{"compound": "Sr6Ga2Bi", "space_group": "Immm", "method": "r²SCAN", "N_4d(E_F) of Sr in states/(eV·Sr atom)": 0.38, "N_4s(E_F) of Ga in states/(eV·Ga atom)": 0.022, "N_4p(E_F) of Ga in states/(eV·Ga atom)": 0.64, "N_6s(E_F) of Bi in states/(eV·Bi atom)": 0.013, "N_6p(E_F) of Bi in states/(eV·Bi atom)": 0.19}
{"compound": "Fe3Ni8", "space_group": "C2/m", "method": "r²SCAN", "N_3d(E_F) of Fe in states/(eV·Fe atom)": 0.35, "N_3d(E_F) of Ni in states/(eV·Ni atom)": 0.86}
{"compound": "Hf3CuGa3", "space_group": "C2/m", "method": "r²SCAN", "N_5d(E_F) of Hf in states/(eV·Hf atom)": 1.11, "N_3d(E_F) of Cu in states/(eV·Cu atom)": 0.19, "N_4s(E_F) of Ga in states/(eV·Ga atom)": 0.012, "N_4p(E_F) of Ga in states/(eV·Ga atom)": 0.20}
{"compound": "La2ScZrAs4", "space_group": "P2/m", "method": "r²SCAN", "N_5d(E_F) of La in states/(eV·La atom)": 0.30, "N_4f(E_F) of La in states/(eV·La atom)": 0.067, "N_3d(E_F) of Sc in states/(eV·Sc atom)": 0.26, "N_4d(E_F) of Zr in states/(eV·Zr atom)": 0.61, "N_4s(E_F) of As in states/(eV·As atom)": 0.002, "N_4p(E_F) of As in states/(eV·As atom)": 0.078}
{"compound": "LiFeP", "space_group": "P4/nmm", "method": "r²SCAN", "N_3d(E_F) of Fe in states/(eV·Fe atom)": 0.23, "N_3p(E_F) of P in states/(eV·P atom)": 0.043}
{"compound": "Nb3VMo4", "space_group": "Pmmm", "method": "r²SCAN", "N_4d(E_F) of Nb in states/(eV·Nb atom)": 0.37, "N_3d(E_F) of V in states/(eV·V atom)": 0.62, "N_4d(E_F) of Mo in states/(eV·Mo atom)": 0.51}
{"compound": "Pd5Ag7", "space_group": "C2/m", "method": "r²SCAN", "N_4d(E_F) of Pd in states/(eV·Pd atom)": 0.33, "N_4d(E_F) of Ag in states/(eV·Ag atom)": 0.040}
{"compound": "BaIn", "space_group": "Cmcm", "method": "r²SCAN", "N_5d(E_F) of Ba in states/(eV·Ba atom)": 0.27, "N_5s(E_F) of In in states/(eV·In atom)": 0.034, "N_5p(E_F) of In in states/(eV·In atom)": 0.20}
{"compound": "TiWRe", "space_group": "Cmcm", "method": "r²SCAN", "N_3d(E_F) of Ti in states/(eV·Ti atom)": 0.31, "N_5d(E_F) of W in states/(eV·W atom)": 0.29, "N_5d(E_F) of Re in states/(eV·Re atom)": 0.26}
{"compound": "Ba4AsSBr2", "space_group": "P2/m", "method": "r²SCAN+rVV10", "N_5d(E_F) of Ba in states/(eV·Ba atom)": 0.54, "N_4s(E_F) of As in states/(eV·As atom)": 0.00, "N_4p(E_F) of As in states/(eV·As atom)": 0.038, "N_3p(E_F) of S in states/(eV·S atom)": 0.019, "N_4p(E_F) of Br in states/(eV·Br atom)": 0.021}
{"compound": "Zr2PtP", "space_group": "P2_1/m", "method": "r²SCAN", "N_4d(E_F) of Zr in states/(eV·Zr atom)": 0.63, "N_5d(E_F) of Pt in states/(eV·Pt atom)": 0.16, "N_3p(E_F) of P in states/(eV·P atom)": 0.082}
{"compound": "Eu3Ag2In9", "space_group": "Immm", "method": "r²SCAN", "N_5d(E_F) of Eu in states/(eV·Eu atom)": 0.32, "N_4f(E_F) of Eu in states/(eV·Eu atom)": 0.29, "N_4d(E_F) of Ag in states/(eV·Ag atom)": 0.035, "N_5s(E_F) of In in states/(eV·In atom)": 0.041, "N_5p(E_F) of In in states/(eV·In atom)": 0.18}
{"compound": "Y2GeSi2", "space_group": "Immm", "method": "r²SCAN", "N_4d(E_F) of Y in states/(eV·Y atom)": 0.31, "N_4s(E_F) of Ge in states/(eV·Ge atom)": 0.081, "N_4p(E_F) of Ge in states/(eV·Ge atom)": 0.13, "N_3p(E_F) of Si in states/(eV·Si atom)": 0.15}
{"compound": "Nb12Au3Al", "space_group": "Pmmm", "method": "r²SCAN", "N_4d(E_F) of Nb in states/(eV·Nb atom)": 1.59, "N_5d(E_F) of Au in states/(eV·Au atom)": 0.31, "N_3p(E_F) of Al in states/(eV·Al atom)": 0.33}
{"compound": "Ta4AlC2As", "space_group": "P-6m2", "method": "r²SCAN", "N_5d(E_F) of Ta in states/(eV·Ta atom)": 0.50, "N_3p(E_F) of Al in states/(eV·Al atom)": 0.14, "N_2p(E_F) of C in states/(eV·C atom)": 0.077, "N_4s(E_F) of As in states/(eV·As atom)": 0.034, "N_4p(E_F) of As in states/(eV·As atom)": 0.11}
{"compound": "Ti2CrNiRh2Al2", "space_group": "P-4m2", "method": "r²SCAN", "N_3d(E_F) of Ti in states/(eV·Ti atom)": 0.51, "N_3d(E_F) of Cr in states/(eV·Cr atom)": 0.98, "N_3d(E_F) of Ni in states/(eV·Ni atom)": 0.83, "N_4d(E_F) of Rh in states/(eV·Rh atom)": 0.30, "N_3p(E_F) of Al in states/(eV·Al atom)": 0.14}